First-principles data

We ran r2SCAN+rVV10 on TiSi (Cmcm) (partner: GaN(10-10), face: (0 1 0)) and found that its work of adhesion to GaN(10−10) by r2SCAN+rVV10 is 2.36 J/m², its wetting ratio with GaN(10−10) by r2SCAN+rVV10 is 0.51 and its energy of the interface with GaN(10−10) by r2SCAN+rVV10 is 2.02 J/m².